First-principles data

## BaGa(BO3)F2 [P63/m], (10-10) surface, ending in half a plane of Ba over O, from the bulk band edges
hybrid DFT (HSE06) results
surface electron affinity (EA): 0.07 eV

## PtLaI [No. 164], sheet, 2-layer slab
HISS results
surface electron affinity (EA): 3.92 eV

## (100) orthorhombic Ru2Si3 surface, terminated by Si over Si and Ru, from the bulk band edges
hybrid DFT (HSE06) results
surface electron affinity (EA): 4.11 eV

## (100) alluaudite-like Na3In2P3O12 surface, terminated by O over O and Na3P, from the bulk band edges
DFT (r2SCAN) results
surface electron affinity (EA): 3.33 eV

## (211) Au3La3Sb4 surface [No. 220], terminated by Sb over La, from the bulk band edges
r2SCAN+rVV10 results
surface electron affinity (EA): 3.45 eV

## Ag2SnSiTe4 [Fmm2], (110) surface, ending in Te over Te and Ag2SnSi, from the bulk band edges
r2SCAN+rVV10 results
surface electron affinity (EA): 4.49 eV

## CsSrF3 [Pm-3m], (210) surface, ending in CsF over SrF2, from the bulk band edges
hybrid DFT (HSE06) results
surface electron affinity (EA): -0.50 eV

## (101) Al2BaO4 surface [No. 19], terminated by O over 2 Al, from the bulk band edges
hybrid DFT (HSE06) results
surface electron affinity (EA): 1.93 eV

## (101) Fe3Tl2S4 surface [No. 72], terminated by S over S, from the bulk band edges
DFT (r2SCAN) results
surface electron affinity (EA): 3.88 eV

## CaOCl [C2/m], sheet, 1 layer
vdW-DF-C09 results
surface electron affinity (EA): 4.78 eV

## (010) CdCu2GeSeS3 surface [No. 8], terminated by a half-occupied layer of CuS over CuS, from the bulk band edges
DFT (r2SCAN) results
surface electron affinity (EA): 5.02 eV

## pseudocubic Si3P4 [P-43m], (100) surface, ending in Si over 2 P, from the bulk band edges
DFT (r2SCAN) results
surface electron affinity (EA): 4.45 eV

## cinnabar (HgS), (10-12) surface plane, terminated by S over Hg, from the bulk band edges
r2SCAN+rVV10 results
surface electron affinity (EA): 4.47 eV

## (111) vacancy-ordered double perovskite PtCs2Cl6 surface, terminated by Cs over 3 Cl, from the bulk band edges
hybrid DFT (HSE06) results
surface electron affinity (EA): 4.16 eV

## (10-11) Sr3Te2S surface [No. 164], terminated by a half-occupied layer of S over Sr, from the bulk band edges
hybrid DFT (HSE06) results
surface electron affinity (EA): 2.62 eV

## (131) CuCa5O6 surface [No. 12], terminated by CuCa5O6 over CuCa5O6, from the bulk band edges
DFT (r2SCAN) results
surface electron affinity (EA): 2.83 eV

## (110) IrPdAg2F8 surface [No. 2], terminated by F over F, F and AgF, from the bulk band edges
hybrid DFT (HSE06) results
surface electron affinity (EA): 6.06 eV

## (010) SnPb4S2Se3 surface [No. 8], 8.5 Å thick film
DFT (PBEsol) results
surface electron affinity (EA): 3.57 eV

## (001) BaH4O2Br2 surface [No. 15], 15.2 Å thick film
r2SCAN+D3(BJ)-ATM results
surface electron affinity (EA): 1.58 eV

## Pb4SnSSe4 [C2/m], (010) surface, 8.5 Å film
DFT (r2SCAN) results
surface electron affinity (EA): 3.39 eV

## (100) Bi2GeS4 surface [No. 62], terminated by S over Ge, from the bulk band edges
hybrid DFT (HSE06) results
surface electron affinity (EA): 4.43 eV

## CdZnGe2As4 [I-4], (110) surface, ending in As over ZnGe, from the bulk band edges
hybrid DFT (HSE06) results
surface electron affinity (EA): 4.55 eV

## (01-18) Ba2MgB2O6 surface [No. 166], terminated by 2 O over B, from the bulk band edges
DFT (r2SCAN) results
surface electron affinity (EA): -0.84 eV

## (11-20) CuNd3GeS7 surface [No. 173], terminated by Nd over NdS, from the bulk band edges
hybrid DFT (HSE06) results
remark: 4f levels left out
surface electron affinity (EA): 2.08 eV

## gudmundite (FeSbS), (001) surface plane, terminated by Sb over S, from the bulk band edges
hybrid DFT (HSE06) results
surface electron affinity (EA): 3.67 eV

## CdI2 [No. 166], sheet, 1L
rVV10 results
surface electron affinity (EA): 4.16 eV

## Ca2ZrTiN4 [P2/m], (10-1) surface, ending in N over CaTi, from the bulk band edges
DFT (r2SCAN) results
surface electron affinity (EA): 3.09 eV

## (10-11) HoAl3B4O12 surface [No. 155], terminated by O over O and B, from the bulk band edges
DFT (r2SCAN) results
remark: 4f levels left out
surface electron affinity (EA): 1.52 eV

## (100) SrH4P2O4 surface [No. 15], terminated by 2 H over P, from the bulk band edges
hybrid DFT (HSE06) results
surface electron affinity (EA): -0.12 eV

## (100) ordered Mg0.4Zn0.6S surface [No. 44], 5.8 Å thick film
r2SCAN+D4 results
surface electron affinity (EA): 2.97 eV

## (110) Ta2Sr2O7 surface [No. 63], terminated by SrO over O, from the bulk band edges
DFT (r2SCAN) results
surface electron affinity (EA): 2.01 eV

## (021) K2TeOF4 surface [No. 63], terminated by K over KOF2, from the bulk band edges
DFT (r2SCAN) results
surface electron affinity (EA): 0.85 eV